DFT results

Zr5TaZn4 intermetallic (P4/mmm)
functional: r²SCAN
heat of formation: -0.22 eV per atom

TaFeRu2 intermetallic (P4/mmm)
functional: r²SCAN
ħω_p: 3.79 eV
√⟨v_F²⟩: 5.43 ×10⁵ m/s
bulk resistivity × electron mean free path: 19.3 ×10⁻¹⁶ Ω m²
min. plasma freq.: 2.60 eV
maximum Drude plasma frequency: 4.27 eV
electrical resistivity times electron mean free path (ρ·λ) for transport along the best axis: 14.7 ×10⁻¹⁶ Ω m²

BaAuZn intermetallic (P63/mmc)
functional: r²SCAN
interband part of Im ε(ω) at a photon energy of 0.5 eV: 30
interband part of Im ε(ω) at a photon energy of 0.75 eV: 26
interband part of Im ε(ω) at a photon energy of 1 eV: 34
interband part of Im ε(ω) at a photon energy of 1.25 eV: 23
interband part of Im ε(ω) at a photon energy of 1.5 eV: 15
interband part of Im ε(ω) at a photon energy of 2 eV: 12

calcium magnesium bismuth antimonide Ca2MgBiSb (Cmc21), at T = 300 K
functional: r2SCAN+rVV10
κL: 1.2 W/m·K
phonon thermal conductivity of the isotopically pure crystal: 1.2 W/m·K
lattice thermal conductivity κL for 100 nm grains: 0.82 W/m·K
phonon thermal diffusivity: 0.88 mm²/s
CV: 1.32 MJ/(m³ K)
heat-capacity-weighted phonon–phonon linewidth in per cent of frequency: 3.1

La4CoZn intermetallic (F-43m)
functional: r²SCAN
magnetic moment per atom: 0.00 Bohr magnetons per atom

K2Cu(SO4)2·6H2O (P21/c)
functional: r²SCAN
46 component of the elastic stiffness tensor in Voigt notation: -0.5 GPa

Cu2CSe3 (P-1)
functional: r2SCAN+rVV10
heat of formation: 0.14 eV per atom

rubidium beryllium antimonide RbBeSb (P4/nmm)
functional: r²SCAN
crystal density: 4.27 g/cm³
signed distance to the hull of all other phases (positive above): 154 meV per atom
E_coh: 2.60 eV per atom

cerium platinum boride CePt2B (P6222)
functional: r²SCAN
magnetic moment per atom: 0.25 Bohr magnetons per atom

ReO3-type FeF3 (Pm-3m)
functional: r2SCAN + SOC
Fe orbital magnetic moment (spin quantization axis along [111]): 0.009 μ_B
Fe orbital magnetic moment (spin quantization axis along [1 −1 0]): 0.009 μ_B

Cu(VO)2(PO4)2 (P21/c)
functional: r2SCAN+U shifted to the HSE06 gap
direct absorption onset at α = 1 μm⁻¹: 2.78 eV
computed blueshift of the absorption onset from the bandgap: 0.01 eV
direct absorption onset at α = 10 μm⁻¹: 3.11 eV
direct contribution to the absorption coefficient at 589 nm: 0.00 per μm
limiting efficiency of a 0.5-micrometre-thick solar cell based on the direct absorption spectrum: 5.3 %

SrLaPt8B2 (P6/mmm)
functional: r²SCAN
average volume per atom: 16.6 Å^3/atom

Co4Pt4Ni5Rh intermetallic (Pm)
functional: GGA-PBEsol
magnetic moment per atom: 0.84 Bohr magnetons per atom

ZnTi0.5Ge0.5O3 (R-3), random alloy
functional: HSE
computed electronic band gap: 4.86 eV

strontium lanthanum telluride SrLa2Te4 (I-42d)
functional: Boltzmann equation in r2SCAN+rVV10
r2SCAN BTE coherent share of κ_lat at 300 K: 13.86 %
κL anisotropy (max/min) at 300 K from the r²SCAN phonon BTE: 1.06
worst-direction phonon thermal conductivity kph at 300 K (Boltzmann transport, r2SCAN): 1.28 W/m·K
mean phonon Γ/ω at 300 K (r2SCAN BTE): 1.50 %
orientation-averaged phonon thermal conductivity at 300 K from r²SCAN Boltzmann transport calculations: 1.30 W/m·K

ordered Sb2Te1.5Se1.5 (Cm)
functional: r2SCAN+rVV10
computed electronic band gap: 0.23 eV
experiment: Sb2Te1.5Se1.5 (alloy): optical gap = 0.09 eV (optical properties)

chalcopyrite CuGaTe2, substitutional Ni impurity at the Cu site (Ni_{Cu})
functional: r2SCAN+rVV10 with HSE06 band edges
no-phonon line energy for hole trapping by the defect in charge state -1: 0.80 eV
Franck–Condon shift for hole capture at charge -1: 0.10 eV
average phonon energy ⟨ħω⟩ for hole trapping at a defect of charge -1: 15 meV
lower bound on the Huang–Rhys factor S for hole capture in charge state -1: 6.6
classical energy barrier for hole capture by multiphonon emission at charge -1: 1.22 eV
emission peak energy for radiative hole capture in charge state -1: 0.70 eV

chalcopyrite AgTlSe2, -2.25% (100) biaxial strain
functional: GGA-PBEsol
strain energy: 3.244 meV per atom
average in-plane stress (σxx + σyy)/2 (tensile > 0): -0.817 GPa

Nb6VAl (Cmmm)
functional: r²SCAN
unscreened Drude ħω_p: 4.16 eV
smallest eigenvalue of the unscreened plasma frequency tensor: 3.57 eV
energy of the lowest plasmon mode: 20.59 eV
Q_LSP (−ε′/ε″) at 633 nm: 0.28
αs (opaque sample): 34 %
T_lum (film thickness 10 nm): 18 %

melt-quenched amorphous (HfO2)0.452(Al2O3)0.199(La2O3)0.171(ZrO2)0.178
functional: r2SCAN+rVV10
remark: a learned potential made the glass
volumetric mass density: 6.40 g/cm³

tetragonal NbTe4(100)/cubic C(111) contact
functional: r2SCAN+rVV10 with HSE06 band edges
remark: this method failed a lab check: a barrier's change between two metals on one substrate
n-SBH: 3.58 eV
p-SBH: 1.72 eV

SrVO3Cl (Pnma), at 600 K
functional: r²SCAN
lattice contribution to the thermal conductivity parallel to a: 0.85 W/m·K
lattice thermal conductivity along the b axis: 2.8 W/m·K
phonon thermal conductivity parallel to c: 0.92 W/m·K

cesium gold mercury chloride Cs2AuHgCl (P4/nmm)
functional: r2SCAN+rVV10
in-plane (ab) hole effective mass: 0.13 m_0

C13H23BN2 (P21)
functional: r2SCAN+rVV10
bandgap pressure coefficient αP: -20.6 meV/GPa
computed dE_g/d ln V: 0.26 eV
computed V(∂Eg^dir/∂V): 0.23 eV
B: 12.8 GPa

γ-orthorhombic B, B vacancy (V_{B}), Wyckoff site 4g, x = 0.33, y = 0.98, z = 0
functional: r2SCAN with HSE06 band edges
emission bandwidth at 300 K for electron capture by a center of charge +1: 0.30 eV

(210)-oriented P4Se5 surface (Pna21)
functional: r2SCAN+D4
remark: perhaps lowered by a distortion
surface energy σ: 0.09 J/m²

NaMn2MoF8 (Cmmm)
functional: HSE
largest unsigned sphere-projected magnetic moment among manganese sites: 4.24 μ_B
largest unsigned sphere-projected magnetic moment among molybdenum sites: 1.74 μ_B

Cs3HSe2O8 phase III
functional: HSE
computed electronic band gap: 6.07 eV

GeBi2Po4 (R-3m)
functional: r2SCAN+rVV10
convex hull distance ΔE_hull: 32 meV per atom
E_coh: 2.79 eV per atom
crystal density: 9.22 g/cm³
E_form (SOC): -0.004 eV per atom

B20 PtAl (P213), uniaxial strain ε = +1.5% along [110]
functional: r²SCAN
average volume per atom: 14.6 Å^3/atom

potassium terbium copper sulfide KTb2CuS4 (Cmcm), at T = 300 K
functional: r²SCAN
median speed of heat-carrying phonons along the highest-κ direction: 1.6 km/s
median lifetime of heat-carrying phonons along the direction of highest thermal conductivity: 14 ps

La2MgNi intermetallic (P4/mmm)
functional: r²SCAN
interband part of Im ε(ω) at a photon energy of 3 eV: 11
interband part of Im ε(ω) at a photon energy of 5 eV: 6.0